When SrCdSn2O6 in #146 is calculated with MACE-MPA-0 (machine-learned potential), the frequency of the lowest Γ-point optical mode (negative values denote imaginary frequencies) is 86.77 cm^-1.
When ZrNb3C2N2 in #123 is calculated with PET-OMat-S (machine-learned potential), the frequency of the lowest Γ-point optical mode (negative values denote imaginary frequencies) is -115.9 cm^-1.
When TaV3Ge2C2 in #156 is calculated with hybrid DFT (HSE06), the frequency of the lowest Γ-point optical mode (negative values denote imaginary frequencies) is 106.3 cm^-1.
We ran DFT (PBEsol) on CoNbVO6 in P1 and found that its frequency of the lowest Γ-point optical mode (negative values denote imaginary frequencies) is 56.00 cm^-1.
We ran SevenNet-l3i5 (machine-learned potential) on NbPdAl in I4mm and found that its frequency of the lowest Γ-point optical mode (negative values denote imaginary frequencies) is 113.4 cm^-1.
When HfFe2In in #123 is calculated with MACE-MPA-0 (machine-learned potential), the frequency of the lowest Γ-point optical mode (negative values denote imaginary frequencies) is 98.25 cm^-1.
We ran PET-OMAD-S+D3(BJ) (machine-learned potential) on ordered W0.5Mo0.5S2 in #187 (-1% uniaxial strain along [11-20]) and found that its frequency of the lowest Γ-point optical mode (negative values denote imaginary frequencies) is 36.40 cm^-1.
When Ti3Ge in #223 is calculated with SevenNet-l3i5 (machine-learned potential), the frequency of the lowest Γ-point optical mode (negative values denote imaginary frequencies) is 140.6 cm^-1.
When NbRh2Co in #40 is calculated with hybrid DFT (HSE06), the frequency of the lowest Γ-point optical mode (negative values denote imaginary frequencies) is 118.1 cm^-1.
When ordered In0.75Ga0.25S in #160 (on the lattice of In3GaSe4) is calculated with rVV10, the frequency of the lowest Γ-point optical mode (negative values denote imaginary frequencies) is 12.92 cm^-1.
When MoCo5 in #65 is calculated with SevenNet-l3i5 (machine-learned potential), the frequency of the lowest Γ-point optical mode (negative values denote imaginary frequencies) is 110.8 cm^-1.
We ran DFT (r2SCAN) on Ti5Ir in P4/mmm and found that its frequency of the lowest Γ-point optical mode (negative values denote imaginary frequencies) is 108.9 cm^-1.
We ran DFT (r2SCAN) on Zn8SeTe7 in P3m1 (-2% biaxial strain in the (10-10) plane) and found that its frequency of the lowest Γ-point optical mode (negative values denote imaginary frequencies) is 20.52 cm^-1.
We ran DFT (r2SCAN) on β-MoGe2 in I4/mmm (-3.6% uniaxial strain along [100]) and found that its frequency of the lowest Γ-point optical mode (negative values denote imaginary frequencies) is 192.8 cm^-1.
In experiments on unstrained GaN (zinc blende, F-43m), the electronic permittivity is 5.35 (single crystal, 300 K). In experiments on unstrained GaN (zincblende, F-43m), the refractive index is 2.5 (at 413 nm). We ran PBEsol+D3(BJ) on zinc-blende GaN (+3% shear strain between [110] and [001]) and found that its frequency of the lowest Γ-point optical mode (negative values denote imaginary frequencies) is 543.2 cm^-1, its mean high-frequency relative permittivity is 5.924 and its n_∞ (orientational average) is 2.434.
We ran DFT (r2SCAN) on CoGe2 in #64 (+1.8% shear strain between [001] and [100]) and found that its frequency of the lowest Γ-point optical mode (negative values denote imaginary frequencies) is 116.5 cm^-1.
When ScZrV2Bi2 in I4mm is calculated with hybrid DFT (HSE06), the frequency of the lowest Γ-point optical mode (negative values denote imaginary frequencies) is 68.30 cm^-1.
We ran DFT (r2SCAN) on SrSiSO6 in P312 and found that its frequency of the lowest Γ-point optical mode (negative values denote imaginary frequencies) is 134.6 cm^-1, its mean high-frequency relative permittivity is 3.037, its n_∞ (orientational average) is 1.743 and its signed birefringence (n_ε − n_ω) is -0.061.
When Hf2ZrVN2 in Pm is calculated with DFT (PBEsol), the frequency of the lowest Γ-point optical mode (negative values denote imaginary frequencies) is 69.84 cm^-1, the EPC constant λ is 0.326 and the electron MFP at room temperature is 5.087 nm.
When PtAg3 in #221 (+1% biaxial strain in the (111) plane) is calculated with EAM (force field), the frequency of the lowest Γ-point optical mode (negative values denote imaginary frequencies) is 96.73 cm^-1.
When Cu2GeSe2Te in #44 is calculated with DFT (PBEsol), the frequency of the lowest Γ-point optical mode (negative values denote imaginary frequencies) is 51.28 cm^-1, the mean phonon thermal conductivity κ_ph at a temperature of 300 K is 6.344 W/m-K and the average lattice thermal conductivity of the isotopically pure crystal at room temperature is 6.452 W/m-K.
When BeZn3STe3 in #160 is calculated with DFT (PBEsol), the frequency of the lowest Γ-point optical mode (negative values denote imaginary frequencies) is 60.22 cm^-1, the mean high-frequency relative permittivity is 8.099 and the n_∞ (orientational average) is 2.846.
We ran r2SCAN+D4 on HgMg3Te4 in Amm2 (+2% uniaxial strain along [001]) and found that its frequency of the lowest Γ-point optical mode (negative values denote imaginary frequencies) is 22.81 cm^-1.
When inverse perovskite La3InO (+0.75% uniaxial strain along [110]) is calculated with DFT (PBEsol), the frequency of the lowest Γ-point optical mode (negative values denote imaginary frequencies) is 85.40 cm^-1.
When Na3BiS4 in I-42m is calculated with DFT (r2SCAN), the frequency of the lowest Γ-point optical mode (negative values denote imaginary frequencies) is 63.14 cm^-1.
We ran DFT (PBEsol) on Sr2CuInO3Se in P4/nmm and found that its frequency of the lowest Γ-point optical mode (negative values denote imaginary frequencies) is -72.37 cm^-1.
When LaFeN2 in P3121 is calculated with MACE-MPA-0 (machine-learned potential), the frequency of the lowest Γ-point optical mode (negative values denote imaginary frequencies) is 92.58 cm^-1.
We ran SevenNet-l3i5 (machine-learned potential) on In2GaAlSb4 in R3m and found that its frequency of the lowest Γ-point optical mode (negative values denote imaginary frequencies) is 25.82 cm^-1.
We ran DFT (PBEsol) on magnetite (Fe3O4) in Fd-3m (at 20 GPa) (remark: doubtful: the run may have ended in a false, metastable or unconverged electronic or spin state) and found that its frequency of the lowest Γ-point optical mode (negative values denote imaginary frequencies) is 162.7 cm^-1.
We ran DFT (PBEsol) on K2TeBr4I2 in I4/m (+1.5% biaxial strain in the (001) plane) and found that its frequency of the lowest Γ-point optical mode (negative values denote imaginary frequencies) is 16.43 cm^-1, its mean high-frequency relative permittivity is 4.589, its n_∞ (orientational average) is 2.142 and its signed birefringence (n_ε − n_ω) is 0.202.
We ran DFT (PBEsol) on ordered Hg0.75Zn0.25S0.5Te0.5 in #25 and found that its frequency of the lowest Γ-point optical mode (negative values denote imaginary frequencies) is 11.88 cm^-1.
When Zr4C2SSe in P-6m2 is calculated with MACE-MPA-0 (machine-learned potential), the frequency of the lowest Γ-point optical mode (negative values denote imaginary frequencies) is 84.56 cm^-1.